DFT results

r2SCAN and r2SCAN+rVV10 predicts that Sr2Se3 [C2/c, monoclinic] has a max. polar LO freq. of 218 cm^-1.
r²SCAN gives U2W [I4/mmm, tetragonal] a cell volume per atom of 19 Å³ per atom.
r²SCAN gives CmCu2P2 [P-3m1, trigonal] a centroid of the occupied P 3p PDOS (E_F = 0) of -3.23 eV.
r2SCAN+rVV10 gives SbN2Se2 [C2/m, monoclinic] a V_zz(Sb) of 2.01 ×10²¹ V/m², a η_Q(Sb) of 0.08, a magnitude of e²qQ/h at the Sb site of 26.4 MHz, a highest NQR transition frequency for Sb of 7.90 MHz, a V_zz(N) of -11.4 ×10²¹ V/m² and a η_Q(N) of 0.01.
r²SCAN predicts that SrGeTeO6 [P-31c, trigonal] has an n-type DOS effective mass of 0.49 m₀, a N_c at 300 K of 8.6e+18 per cm³, an energy offset of the second conduction band from the first of 0.55 eV, an effective hole mass of 7.0 m₀, a density of states effective mass of holes of 18 m₀ and an effective density of states for holes at T = 300 K of 1.9e+21 per cm³.
r2SCAN+rVV10 with HSE06 band edges gives cubic RuSi(100) covered by tetragonal VNi3(001) (remark: this method failed a lab check: a barrier's change between two metals on one substrate) a Schottky barrier height for electrons of 0.43 eV and a Schottky barrier height for holes of 0.26 eV.
r2SCAN+rVV10 predicts that Sc3B4 [R-3m] has a ΔE_f of -0.8 eV/atom.
r²SCAN predicts that Ba2Pd3CuGa4 [P-4m2, tetragonal] has a real part of the relative permittivity at 633 nm of -11 and an optical dielectric constant (imaginary part, 633 nm) of 15.